Simulation summary

trigonal SrMgO2 (P3121)
functional: SevenNet-0 (machine-learned potential)
K0: 83 GPa

tetragonal KSn2Cl5 (I4/mcm), negative charge carriers (e⁻)
functional: HSE06 + SOC
Seebeck coefficient at 600 K and a carrier concentration of 1e+18 cm⁻³: -615 μV/K
Seebeck coefficient at 600 K and a carrier concentration of 1e+19 cm⁻³: -417 μV/K
Seebeck coefficient at 600 K and a carrier concentration of 1e+20 cm⁻³: -231 μV/K
Seebeck coefficient at 600 K and a carrier concentration of 1e+21 cm⁻³: -113 μV/K

trigonal lanthanum oxide (0001) on top of zinc metasilicate (100)
functional: r2SCAN+rVV10 with HSE06 band edges
valence band lineup (film measured from the substrate): 1.18 eV
conduction band lineup (film measured from the substrate): 0.905 eV

monoclinic CaZn4Ge2 (P2/m)
functional: DFT-r2SCAN
absolute value of the nuclear quadrupole coupling constant of germanium: 45.8 MHz
maximum germanium nuclear quadrupole resonance (NQR) frequency: 7.62 MHz

monoclinic Mn4SiO4(TeO3)Br2 (P21/m)
functional: r2SCAN+U+rVV10
elastic stiffness constant C46: 1.9 GPa

rhombohedral Tc2O3F3 (R-3)
functional: DFT-r2SCAN
average Bader charge of Tc: 2.36 e
average Bader charge of O: -0.88 e
average Bader charge of F: -0.69 e

monoclinic Na2CrO4·4H2O (P21/c), (0 1 0) surface plane, top layer OH, then H, from the bulk band edges
functional: DFT-r2SCAN
valence band maximum below the vacuum level: 7.32 eV

hexagonal Ge3Si (P-6m2)
functional: DFT-r2SCAN
lowest ω_opt(Γ) (< 0 if imaginary): 55.38 cm-1
mean κ_lat (T = 300 K): 44.94 W/m·K
lattice thermal conductivity perpendicular to the c axis at room temperature: 50.94 W/m·K
direction-averaged lattice contribution to the thermal conductivity at room temperature with every element isotopically pure: 50.92 W/m·K

tetragonal SrIrPdSn2 (P4/nmm)
functional: DFT-r2SCAN
R(450 nm): 41 %
R(550 nm): 56 %
R(633 nm): 62 %
R(650 nm): 64 %

cubic KLiSeO4 (F-43m)
functional: DFT-PBEsol
lowest ω_opt(Γ) (< 0 if imaginary): -126.8 cm-1
average high-frequency dielectric constant: 2.234
n_avg (long-wavelength limit, mean over directions): 1.495
birefringence (ne − no): 0.000

rhombohedral Cs2KVF6 (R-3m)
functional: r2SCAN + SOC
orbital magnetic moment of vanadium with spins along c: -0.025 μB
local orbital moment on V for spin quantisation along the a axis: -0.038 μB

amorphous Ge50Se31Te19
functional: r2SCAN with HSE06's shift
remark: a learned potential made the glass; this method failed a lab check: Tauc gap, between like materials
calculated Tauc band gap: 0.619 eV

trigonal HfTaNbN3 (P3m1)
functional: DFT-PBEsol
D(E) averaged from about 0.2 eV below to about 0.2 eV above EF: 0.404 states/eV per atom

cubic Fr2AgCl6 (Fm-3m)
functional: DFT-PBEsol
D(E) averaged from about 0.2 eV below to about 0.2 eV above EF: 0.529 states/eV per atom

Pt
functional: PET-OMAD, Reuss's bound at 300 K, on a structure that the potential relaxed and DFT didn't
K0: 258 GPa
lab value: bulk modulus = 278 GPa (compressibility)

cubic EuIrAgH6 (F-43m)
functional: DFT-r2SCAN
energy above the convex hull: 0.0 meV per atom
cohesive energy Ec: 3.32 eV/atom
crystallographic density Dx: 8.09 g/cm³
ΔHf (incl. SOC): -0.412 eV/atom